{"compound": "CdPtSn2O6", "space_group": "Cmmm", "system": "+1.5% uniaxial strain along [001]", "method": "HSE06", "strain energy per atom [meV per atom]": 2.171, "uniaxial stress (tension positive) [GPa]": 3.728}
{"compound": "Hf2SnTiO8", "space_group": "Cmm2", "method": "GGA-PBEsol", "S-wave velocity of the polycrystalline material [km s⁻¹]": 3.636, "ΘD (elastic) [K]": 529.9}
{"compound": "rhombohedral Be15Ni2Ti2", "space_group": "R-3m", "method": "r²SCAN", "atomic volume [Å³/atom]": 9.0}
{"compound": "alpha-Si3N4", "system": "Cr at an interstitial site, growth conditions most conducive to defect formation", "method": "r²SCAN with HSE06 band edges", "remark": "further charges may be stable", "E_f(q = +3, EF = E_VBM) [eV]": -2.44, "E_f(q = +2, EF = E_VBM) [eV]": -2.37, "E_f(q = +1, EF = E_VBM) [eV]": -0.31, "E_f(q = 0, EF = E_VBM) [eV]": 5.12, "E_f(q = -1, EF = E_VBM) [eV]": 10.55, "E_f(q = -2, EF = E_VBM) [eV]": 15.76}
{"compound": "tetragonal IrLaC", "space_group": "P42/mmc", "method": "r²SCAN", "mean Bader effective charge QB of La [e]": 1.75, "mean Bader effective charge QB of Ir [e]": -0.47, "mean Bader effective charge QB of C [e]": -1.28}
{"compound": "tetragonal FeMo8", "space_group": "I4/mmm", "method": "r²SCAN", "mean Bader effective charge QB of Mo [e]": 0.01, "mean Bader effective charge QB of Fe [e]": -0.07}
{"compound": "triclinic MgCaP2O7", "space_group": "P-1", "system": "at 600 kelvin", "method": "r²SCAN", "cubic anharmonic force as a percentage of the harmonic force at classical thermal displacements": 18, "four-phonon share of heat-carrying phonon scattering in per cent": 22, "percentage contribution of tunneling to thermal conductivity": 49}
{"compound": "K2ZnBr4", "space_group": "P21/m", "method": "r²SCAN+rVV10", "44 component of the elastic stiffness tensor in Voigt notation [GPa]": 6.6, "55 component of the elastic stiffness tensor in Voigt notation [GPa]": 9.9, "66 component of the elastic stiffness tensor in Voigt notation [GPa]": 1.2, "15 component of the elastic stiffness tensor in Voigt notation [GPa]": -6.7, "25 component of the elastic stiffness tensor in Voigt notation [GPa]": 0.9, "35 component of the elastic stiffness tensor in Voigt notation [GPa]": 4.6}
{"compound": "rhombohedral In3MnK3Br8", "space_group": "R-3m", "method": "r²SCAN+U+rVV10", "me* (DOS) [m_e]": 0.55, "Nc at 300 K [cm^-3]": 1e+19, "energy of the next same-spin conduction band above the lowest conduction band [eV]": 0.37, "spin splitting between the conduction band edges [eV]": 0.04, "effective hole mass [m_e]": 1.8, "mh* (DOS) [m_e]": 4.9}
{"compound": "beta-WB", "space_group": "Cmcm", "system": "-1.2% biaxial strain in the (001) plane", "method": "GGA-PBEsol", "calculated Eg [eV]": 0.00, "lab value": "unstrained WB (β, orthorhombic Bf CrB-type, Cmcm): band gap = 0 eV (metallic, no gap)"}
{"compound": "Ru5GeSi4", "space_group": "P4/mmm", "method": "r²SCAN", "bare intraband plasma frequency ħω_p [eV]": 5.61, "minimum unscreened plasma energy over polarizations [eV]": 5.16, "lowest plasmon energy [eV]": 23.72, "solar absorptance αs (opaque) [%]": 47, "luminous transmittance of a 10 nm thick film [%]": 33, "spectral width of the hyperbolic regime [eV]": 0.00}
{"compound": "tetragonal HfBa2O2S2", "space_group": "I4/mmm", "method": "r²SCAN", "Ba-projected ⟨ωph⟩ [cm^-1]": 104, "Hf-projected ⟨ωph⟩ [cm^-1]": 131, "O-projected ⟨ωph⟩ [cm^-1]": 335, "S-projected ⟨ωph⟩ [cm^-1]": 235}
{"compound": "SrLaCuTe3", "space_group": "Cmcm", "method": "r²SCAN+rVV10", "remark": "elastically unstable", "11 component of the elastic stiffness tensor in Voigt notation [GPa]": 83.5, "12 component of the elastic stiffness tensor in Voigt notation [GPa]": 29.1, "13 component of the elastic stiffness tensor in Voigt notation [GPa]": 16.6, "22 component of the elastic stiffness tensor in Voigt notation [GPa]": 54.5, "23 component of the elastic stiffness tensor in Voigt notation [GPa]": 27.6, "33 component of the elastic stiffness tensor in Voigt notation [GPa]": 70.7}
{"compound": "Ba2AgAuAs2", "space_group": "P-6m2", "method": "r²SCAN", "lowest ω_opt(Γ) (< 0 if imaginary) [cm^-1]": 55.82}
{"compound": "MnWF6", "space_group": "R-3", "method": "r²SCAN+U", "atomic volume [Å³/atom]": 14.3}
{"compound": "Cu2ZnO3", "space_group": "Pmmn", "method": "r²SCAN", "antiferromagnetic transition temperature [K]": 160, "magnetic transition temperature (MFA) [K]": 397, "Weiss temperature θW [K]": -238, "spin wave (SW) bandwidth WSW [meV]": 329, "fastest spin-wave speed [km s⁻¹]": 150, "velocity of the slowest spin waves [km s⁻¹]": 29}